First-principles data

crystal & space group & case & experiment & functional & remark & result \\
\hline
rhombohedral Ga4P3Sb & R3m & neutral P vacancy defect (site 2 of 3), 32-atom supercell & - & r²SCAN & doubtful & net spin moment of the cell 0.328 μB; largest spin moment on one atom 0.035 μB \\
Sr3B2Se6 & C2/c & at 300 K & - & r²SCAN+rVV10 & - & median free path (heat carriers) 17 nm; median speed (heat carriers) 2.0 km/s; median lifetime (heat carriers) 7.4 ps \\
rhombohedral BaSr2(AsO4)2 & R-3m & - & - & a search for surface states (r²SCAN) & may differ on a face or cut of like energy; the crystal distorts in a learned potential & calculated reach of filled surface states into the gap 0.16 eV \\
15R-carborundum & - & - & highest zone-centre phonon = 965 cm⁻¹ (15R, Raman) & revPBE0 & without LO-TO splitting & highest zone-center phonon 956 cm-1 \\
ScRu2Si & P4/mmm & - & - & r²SCAN & - & electrons per atom (filled shells, Sc 3d) 1.9; band centre from the Fermi level (filled shells, Sc 3d) -2.57 eV; electrons per atom (filled shells, Ru 4d) 7.5; band centre from the Fermi level (filled shells, Ru 4d) -2.22 eV; electrons per atom (filled shells, Si 3p) 2.7; band centre from the Fermi level (filled shells, Si 3p) -3.89 eV \\
monoclinic erbium pyrosilicate & C2/m & electrons in the conduction band & - & r²SCAN with spin–orbit coupling & - & highest power factor over relaxation time (300 K) 2.9 ×10¹⁰ W/(m K² s); highest power factor over relaxation time (600 K) 8.0 ×10¹⁰ W/(m K² s); highest power factor over relaxation time (900 K) 14 ×10¹⁰ W/(m K² s) \\
rhombohedral lanthanum cobalt manganese oxide(10-11) surface & - & terminated by a half layer of Co over O & - & r²SCAN+U & - & outer atoms move out from slab middle (Co) -0.43 Å \\
rhombohedral Sc-Pd-Sn compound Sc2Pd3Sn2 & R3m & - & - & r²SCAN & - & mean Bader charge (Sc) 1.63 e; mean Bader charge (Pd) -1.05 e; mean Bader charge (Sn) -0.04 e \\
cubic Lu-Ni-Al compound LuNi4Al & F-43m & - & - & HSE06 & - & lowest optical phonon at the zone centre (negative if imaginary) 96.56 cm⁻¹ \\
rhombohedral silver gold oxide (Ag3Au3O4) & R-3m & - & - & PBEsol & - & calculated band gap 0.00 eV \\
monoclinic potassium cadmium uranium telluride (K2CdUTe4) & P2/m & - & - & r²SCAN+rVV10 & - & states at Fermi level with spin-orbit coupling 0.31 per eV per atom \\
monoclinic potassium magnesium hydride (K2Mg3H8) & C2/m & - & - & r²SCAN shifted to the HSE06 gap & - & refractive index at long wavelengths 1.68; electronic permittivity 2.83; refractive index at 589 nm 1.72; birefringence at long wavelengths 0.045; birefringence at 589 nm 0.053; Abbe number 24 \\
orthorhombic cerium platinum phosphide (Ce2Pt8P) & Amm2 & - & - & r²SCAN & - & site moments (Ce) 0.91 μB \\
Sn3SeS2 & C2/c & 119Sn Mössbauer spectrum & - & r²SCAN+rVV10 & - & mean isomer shift against CaSnO3 or SnO2 3.75 mm/s \\
orthorhombic Mg-Ag-Bi compound Mg6Ag5Bi & Immm & - & - & r²SCAN & - & colour CIELAB (L*) 90; colour CIELAB (a*) 0.00; colour CIELAB (b*) 3; colour CIELAB (C*) 3 \\
monoclinic rubidium cadmium titanium chloride (RbCdTiCl6) & Cc & - & - & r²SCAN+U+rVV10 & - & Curie Weiss temperature -0.74 K \\